Calculated properties

Compound	Space group	Method	Band gap's slope at 300 K (by thermal expansion) [meV/K]	Band gap's zero point shift (by thermal expansion) [meV]	Band gap's shift at 300 K (by thermal expansion) [meV]
NaBa3NbO6	R-3c	r²SCAN	-0.06	-10	-22
Al4Sb3As	P-43m	r²SCAN	-0.03	-10	-13